Simulation summary

Task: estimate the PET-OMat-S+D3(BJ) (machine-learned potential) result for Bi2MoO6 (C2/m).
Answer: unit cell volume (Z = 4) 496.9 Å³

Task: estimate the GGA-PBEsol result for corundum-type indium sulphide.
Answer: conventional cell volume (hexagonal axes) 659.2 Å³ and number of formula units Z 6

Q: What does PET-OMAD-S (machine-learned potential) give for rhombohedral InGa₃P₂As₂ (R3m, no. 160)?
A: The volume of the unit cell (hexagonal axes) is 544.5 Å³, the number of formula units Z is 3 and the volume per atom is 22.69 Å³.

Task: estimate the GGA-PBEsol result for orthorhombic BaBiO₂Cl (Cmcm, no. 63).
Answer: unit cell volume (Z = 4) 427.5 Å³

Q: What does revPBE give for trigonal TlAgSe₂ (P-31m, no. 162)?
A: The volume of the conventional unit cell (Z = 6) is 736.8 Å³.

Q: What does r2SCAN meta-GGA give for hexagonal Zr₅Sb₃Se (P6₃/mcm, no. 193)?
A: The volume of the conventional unit cell (Z = 2) is 387.7 Å³.

Task: estimate the AM05 result for α-quartz GeO2 (P3221).
Answer: volume of the unit cell 122.9 Å³ and number of atoms in the cell 9

Q: What does r2SCAN+rVV10+SOC give for tetragonal V₃Rh₂Pt (P4/mmm, no. 123)?
A: The cell volume V (Z = 1) is 80.87 Å³.

Q: What does r2SCAN meta-GGA give for FeCoNi6 (Fm-3m)?
A: The unit cell volume (Z = 4) is 344.0 Å³.

Q: What does DFT-LDA give for monoclinic WMo₃ (P2/m, no. 10)?
A: The conventional cell volume is 60.97 Å³ and the number of formula units Z is 1.

Task: estimate the GGA-PBEsol result for monoclinic Pd₂AgSn₄ (C2/m, no. 12).
Answer: cell volume V 302.4 Å³ and number of formula units Z 2

Task: estimate the GGA-PBE result for Ge6SSe2Te3 (C2).
Answer: volume of the unit cell (24 atoms) 615.6 Å³

Q: What does r2SCAN meta-GGA give for tetragonal Ca₃V₂O₇ (I4/mmm, no. 139)?
A: The volume of the unit cell is 271.7 Å³, the number of atoms in the cell is 24 and the volume per atom is 11.32 Å³.

Q: What does MACE-MPA-0+D3(BJ) (machine-learned potential) give for monoclinic InAuP₂O₆ (C2, no. 5)?
A: The unit-cell volume is 292.3 Å³ and the number of formula units Z is 2.

Task: estimate the PET-OMat-S (machine-learned potential) result for orthorhombic Al₂B₄N₃P₃ (C222, no. 21).
Answer: volume of the unit cell (Z = 2) 248.4 Å³

Q: What does GGA-PBEsol give for monoclinic ordered In₀.₅Ga₀.₅P₀.₂₅As₀.₅Sb₀.₂₅ (Pm, no. 6)?
A: The cell volume (8 atoms) is 209.1 Å³ and the volume per atom is 26.14 Å³.

Q: What does GGA-PBEsol give for MgCd4S3Te2 (I-4m2)?
A: The unit cell volume is 560.0 Å³, the number of formula units Z is 2 and the volume per atom is 28.00 Å³.

Task: estimate the r2SCAN+rVV10 result for trigonal Te₂S₅ (P3₁21, no. 152).
Answer: unit cell volume (21 atoms) 568.5 Å³

Q: What does HSE06 hybrid DFT give for rhombohedral Ni₃CdO₇ (R-3, no. 148)?
A: The volume of the unit cell (hexagonal axes, Z = 6) is 743.2 Å³.

Q: What does r2SCAN+D3(BJ)-ATM+SOC give for Cs3Ag3Sb2 (R-3m)?
A: The cell volume V (hexagonal axes) is 880.0 Å³, the number of atoms in the cell is 24 and the volume per atom is 36.67 Å³.

Task: estimate the PET-MAD-S 1.6 (machine-learned potential) result for CsCl-type AgY.
Answer: volume of the unit cell (Z = 1) 47.95 Å³

Task: estimate the r2SCAN meta-GGA result for orthorhombic CaDySi₂ (Pmmn, no. 59).
Answer: unit cell volume 179.6 Å³ and number of formula units Z 2

Q: What does r2SCAN meta-GGA give for tetragonal Fe₃Co₄Ge (P4/mmm, no. 123)?
A: The conventional cell volume is 92.40 Å³, the number of atoms in the cell is 8 and the volume per atom is 11.55 Å³.

Task: estimate the r2SCAN meta-GGA result for hexagonal AgCuAl₂O₄ (P-6m2, no. 187).
Answer: unit-cell volume 83.68 Å³ and number of formula units Z 1

Q: What does DFT-LDA give for orthorhombic Cd₃Se₂Te (Imm2, no. 44)?
A: The volume of the unit cell (Z = 2) is 347.1 Å³.

Q: What does DFT-LDA give for monoclinic ordered Na₁.₅Rb₀.₅AgBi (Pm, no. 6)?
A: The unit-cell volume (8 atoms) is 225.8 Å³ and the volume per atom is 28.22 Å³.

Q: What does r2SCAN meta-GGA give for tetragonal Ca₃Ge₂ (P4/mbm, no. 127)?
A: The cell volume is 267.7 Å³, the number of formula units Z is 2 and the volume per atom is 26.77 Å³.

Task: estimate the HSE06 hybrid DFT result for monoclinic strontium dicarbide (C2/m, no. 12).
Answer: unit-cell volume (Z = 4) 232.9 Å³

Q: What does r2SCAN meta-GGA give for monoclinic SrSiO₂(OH)₂ (Cc, no. 9)?
A: The cell volume V is 348.5 Å³ and the number of atoms in the cell is 32.

Task: estimate the r2SCAN meta-GGA result for YNi2Al10 (Cmcm).
Answer: conventional cell volume (Z = 4) 807.0 Å³

Q: What does rMS-RPBEl give for orthorhombic NbW (Cmme, no. 67)?
A: The unit cell volume is 133.5 Å³, the number of atoms in the cell is 8 and the volume per atom is 16.69 Å³.

Q: What does GGA-PBEsol give for monoclinic ordered Hf₀.₅Ti₀.₅GeO₄ (Pm, no. 6)?
A: The cell volume V (12 atoms) is 201.9 Å³.